Calculated properties

- GaSnSbSiS6 [P-1, No. 2]: optB86b-vdW cell volume 498.2 Å³, number of atoms in the cell 20, volume per atom 24.91 Å³
- scheelite-type silver pertechnetate: DFT (LDA) cell volume 296.3 Å³, number of formula units Z 4
- CaTl3 [Pm-3m]: MACE-MPA-0 (machine-learned potential) cell volume 116.2 Å³, number of formula units Z 1
- ScTaAg2Ga2 [Pmc21, No. 26]: DFT-r2SCAN cell volume (12 atoms) 207.8 Å³
- SbTaCl8 [P2, No. 3]: PET-OMAD-S+D3(BJ) (machine-learned potential) cell volume 266.7 Å³, number of atoms in the cell 10
- WIrTiAl [F-43m, No. 216]: MS2 cell volume 236.9 Å³, number of formula units Z 4
- VRh [P4/mmm, No. 123]: SCAN+rVV10 cell volume (Z = 1) 26.35 Å³
- BaGa2Sb [P4mm, No. 99]: DFT-HSE06 cell volume (Z = 1) 120.7 Å³
- MgCd2Zn2Te5 [R3m, No. 160]: PET-OMat-S (machine-learned potential) cell volume (hexagonal axes) 997.7 Å³, number of formula units Z 3
- La2Zr2BiPb [Imma, No. 74]: DFT-HSE06 cell volume 709.3 Å³, number of formula units Z 4, volume per atom 29.56 Å³
- Co(AsF3)2(AsF6)2 [P21/c, No. 14]: r2SCAN+U+rVV10 cell volume (46 atoms) 616.9 Å³
- ZnBe2S3 [Cc, No. 9]: DFT-r2SCAN cell volume (48 atoms) 767.5 Å³, volume per atom 15.99 Å³
- Zn4BiSe2Cl [I4/mmm]: DFT-r2SCAN cell volume 327.3 Å³, number of formula units Z 2
- ordered Ba1.5Sr0.5Au2Sn [C2, No. 5]: SevenNet-l3i5 (machine-learned potential) cell volume 627.1 Å³, number of atoms in the cell 20, volume per atom 31.36 Å³
- K3AuSi3Ge [Pmn21]: DFT-PBEsol cell volume (16 atoms) 460.7 Å³
- Pt2Ga3 [P-3m1, No. 164]: DFT-PBEsol cell volume 81.74 Å³, number of atoms in the cell 5